r²SCAN gives ordered Rb₀.₅K₁.₅MoO₄ in #164 a me* (∥ ab) of 3.4 mₑ and a c-axis electron effective mass of 7.0 mₑ.

r²SCAN gives Ba1 Cu2 O8 V2 in #122 a me* (∥ ab) of 31 mₑ and a c-axis electron effective mass of 11 mₑ.

r²SCAN+rVV10 gives TlTcHBr6 in P1 an electron effective mass along the b axis of 2.9 mₑ and a conduction-band effective mass at 4° from [11̄1] of 21 mₑ.

r²SCAN gives Ba5 Cl1 O15 Re3 in #185 a me* (∥ ab) of 35 mₑ and a c-axis electron effective mass of 29 mₑ.

r²SCAN+rVV10 predicts that C₁₆H₁₃N₃ in #2 has an electron effective mass m* along a direction tilted 23° from the reciprocal axis a* of 10 mₑ, an electron effective mass me* at 12° from the (001) normal of 14 mₑ and an electron effective mass at 13° from the b axis of 29 mₑ.

r²SCAN+rVV10 predicts that F2 O6 Pt1 S2 in #147 has a me* (∥ ab) of 35 mₑ and a c-axis electron effective mass of 49 mₑ.

r²SCAN+U predicts that Cs2 Mn1 O4 Si1 in #36 has an electron effective mass along the b axis of 0.37 mₑ, a c-axis electron effective mass of 0.48 mₑ and a conduction-band effective mass along a of 0.48 mₑ.

r²SCAN predicts that Ba1 Mg3 O14 P4 in #14 has a conduction-band effective mass at 19° from [101] of 0.53 mₑ and a me* perpendicular to that axis of 0.50 mₑ.

r²SCAN predicts that LaLuO3 in R-3 has a me* (∥ ab) of 0.98 mₑ and a c-axis electron effective mass of 0.44 mₑ.

r²SCAN predicts that As1 Li2 Rb1 S4 in #121 has a me* (∥ ab) of 0.75 mₑ and a c-axis electron effective mass of 0.57 mₑ.

r²SCAN+rVV10 predicts that KMgAsSe3 in P21/m has an electron effective mass along the b axis of 0.12 mₑ, an electron effective mass at 3° from the a axis of 0.70 mₑ and an electron effective mass me* at 3° from the (001) normal of 5.5 mₑ.

r²SCAN+rVV10 gives Bi2 Rb2 S6 U1 in #12 a conduction-band effective mass along a of 13 mₑ and an electron effective mass along the b axis of 18 mₑ.